Simulation summary

With r2SCAN+rVV10, we obtain for MoTe7S4O27F (No. 1) a cell volume V (40 atoms) of 575.6 Å³. Calculations on NbSc4P5 (No. 71) with GGA-PBEsol yield a unit cell volume (20 atoms) of 349.0 Å³. Calculations on BiRhBaO6 (No. 163) with GGA-PBEsol yield a unit-cell volume (Z = 2) of 291.1 Å³ and a volume per atom of 16.17 Å³. Calculations on Ni4Au2Ag3 (C2/m) with r²SCAN yield a cell volume V of 257.3 Å³, a number of atoms in the cell of 18 and a volume per atom of 14.30 Å³. With GGA-PBEsol, we obtain for Pt6TiNb (No. 123) a unit cell volume of 121.1 Å³, a number of formula units Z of 1 and a volume per atom of 15.14 Å³. Calculations on In2Ni3LiMg2 (No. 115) with GGA-PBEsol yield a volume of the unit cell (8 atoms) of 117.8 Å³. Calculations on WHfO5 (No. 107) with WC yield a conventional cell volume of 267.6 Å³ and a number of atoms in the cell of 14. Calculations on Ag3Au2Pt4 (No. 12) with r²SCAN yield a cell volume (18 atoms) of 293.7 Å³.